Calculated properties

formula, symmetry, functional, result
mercury magnesium selenide HgMg3Se4, P-43m, MS0, cell volume V 215.9 Å³; number of formula units Z 1; volume per atom 26.99 Å³
gallium vanadium oxide GaVO4, I-4, r²SCAN+U, unit cell volume 232.8 Å³; number of atoms in the cell 12
TaO2Br, P4/mmm, DFT (r2SCAN), unit-cell volume (Z = 1) 78.61 Å³
intermetallic TaTi4WRu6, Imm2, DFT (r2SCAN), unit cell volume 352.7 Å³; number of formula units Z 2